DFT results

A chlorine-for-oxygen substitution (Cl_O) (site 3 of 3) in Ca₆O₅F (space group C2/m, #12) (1 of 15 replaced) was studied in r2SCAN+SOC, where its density of states within about 0.4 eV of the Fermi level equals 0.225 states/eV per atom.
Within OFR2, Hf5VC6 (space group C2/m) is found to have a density of states within about 0.4 eV of the Fermi level of 0.272 states/eV per atom.
Pd₆Ni₂AgSn₃ (space group C2/m, #12) was studied in DFT-r2SCAN (remark: doubtful: the average over energy may be far from the value at the Fermi level itself, and can even change the other way), where its density of states within about 0.4 eV of the Fermi level equals 0.339 states/eV per atom.
Within rev-vdW-DF2, Pt₂Ni₃IrAl₆ (space group Amm2, #38) is found to have a density of states within about 0.4 eV of the Fermi level of 0.404 states/eV per atom.
A neutral O interstitial in Fe2Co2PtNi3 (space group Pmm2) (32-atom cell) was studied in SCAN+rVV10, where its density of states within about 0.4 eV of the Fermi level equals 0.595 states/eV per atom, its spin polarisation near the Fermi level equals -56.66 %, its net spin moment of the cell equals 49.68 μB and its largest spin moment on one atom equals 3.218 μB.
Within DFT (LDA), ε-Fe₅Al₈ is found to have a density of states within about 0.4 eV of the Fermi level of 0.614 states/eV per atom, a spin polarisation near the Fermi level of -49.52 % and a largest spin moment on one atom of 1.672 μB.
Lu₂AgO₂ (space group I4/mmm, #139) was studied in DFT-PBEsol, where its density of states within about 0.4 eV of the Fermi level equals 0.180 states/eV per atom and its highest zone-centre vibration of the computed cell equals 615.6 cm⁻¹.
Within WC, V₂Pd₅Pt (space group I4/mmm, #139) is found to have a density of states within about 0.4 eV of the Fermi level of 1.044 states/eV per atom, a spin polarisation near the Fermi level of 73.00 % and a largest spin moment on one atom of 1.329 μB.